Calculated properties

Q: What does r2SCAN+rVV10 give for TlAgInBr5 in C2/c?
A: The calculated min. direct gap is 2.25 eV and the calculated Eg^SOC is 2.16 eV.